Simulation summary

We ran HSE on monoclinic Sn11Si (space group C2) and found that its cell volume (24 atoms) is 710.6 Å³ and its volume per atom is 29.61 Å³.
When monoclinic ordered Zr0.75Hf0.25Se0.5Te1.5 (space group P2/m) is calculated with rev-vdW-DF2, the volume of the conventional unit cell (12 atoms) is 345.6 Å³.
When monoclinic Ba2Pt2Au2BiAsSb2 (space group Pm) is calculated with GGA-PBEsol, the cell volume (10 atoms) is 243.1 Å³.
When triclinic CaHfSiGeO7 (space group P1) is calculated with GGA-PBEsol, the volume of the unit cell (11 atoms) is 140.6 Å³.
When tetragonal Na2EuSiO4 (space group I-42m) is calculated with r²SCAN, the volume of the unit cell (Z = 2) is 207.8 Å³.
When BiNb2SbS4 (space group P-3m1) is calculated with GGA-PBE, the volume of the unit cell is 172.7 Å³ and the number of formula units Z is 1.
We ran HSE on rhombohedral ordered Si0.1Ge0.9 (space group R3m) and found that its unit cell volume (hexagonal axes, 30 atoms) is 679.2 Å³.
We ran SevenNet-l3i5 (machine-learned potential) on tetragonal IrPtNiAl3 (space group P4mm) and found that its unit cell volume is 81.82 Å³ and its number of formula units Z is 1.
When ZnPbBi2 (space group I-42d) is calculated with HSE, the unit-cell volume (Z = 4) is 579.1 Å³.
When MoCo (space group Pm-3m) is calculated with GGA-PBE, the conventional cell volume is 27.01 Å³ and the number of formula units Z is 1.
We ran HSE on orthorhombic GaBNSb (space group Pmc21) and found that its volume of the unit cell is 138.3 Å³ and its number of formula units Z is 2.
When orthorhombic FeB (space group Cmcm) is calculated with r²SCAN, the conventional cell volume is 64.48 Å³ and the number of formula units Z is 4.